Calculated properties

glassy S-Ge-Te (46 at.% Ge and 5 at.% Te, balance S) | r2SCAN+rVV10 (remark: a learned potential made the glass; its conductivities tend to be high) | 300 K min. thermal conductivity (Cahill-Pohl) 0.43 W/m·K | Cahill-Pohl lower limit to the thermal conductivity at high T 0.44 W/m·K | compressional wave velocity 3.18 km s⁻¹ | transverse sound velocity 1.80 km s⁻¹
NaGdSe2 (R-3m) | r2SCAN+rVV10 | root-mean-square displacement of Na along one axis at 298 K 0.134 Å | root-mean-square displacement of Gd along one axis at 298 K 0.089 Å | root-mean-square displacement of Se along one axis at 298 K 0.092 Å
MnGe2O5 (P-1), at the lattice parameters of HgGe2O5 | HSE06 | calculated E_gap 2.90 eV
orthorhombic Cu2GeSe3 (Imm2), dilute Hf solute | r2SCAN (remark: it replaces Ge) | solution energy referenced to the solute chemical potential at saturation 1.31 eV | solute relaxation volume 7.0 Å³ per solute atom
TaPtGa (P63/mmc) | r2SCAN | crystal density 15.70 g/cm^3 | mean nearest-neighbor separation 2.631 Å | a-axis length 4.400 Å | unit cell dimension c 5.624 Å | mean distance between the tantalum site and the 14 closest atoms 2.890 Å
CuBaPS4 (I-4) | r2SCAN+rVV10 shifted to the HSE06 gap | ordinary index no at 589 nm (E ⊥ c) 2.48 | refractive index nc at 589 nm 2.25
Pd5Hf (Cmmm) | RPA@r2SCAN | ΔEf -0.66 eV/atom
FeLuNS (P4/mmm) | r2SCAN (remark: not the ground state) | elastic constant C13 58.07 GPa | elastic constant C33 197.3 GPa | maximum local spin moment 3.487 Bohr magnetons